trigonal C4MoSiTa2 (space group No. 156)
functional: PBEsol
remark: doubtful: two programs disagree under PBEsol
589 nm extinction coefficient: 2.514